Calculated properties

formula & system & theory & enthalpy of solution of Rh [eV] & enthalpy of dissolution per Rh atom at saturation [eV] & change in crystal volume on incorporating a single rhodium impurity [Å³] \\
\hline
C49-TiSi₂ & Rh in dilute solid solution & PBEsol & -0.91 & 0.56 & 1.7 \\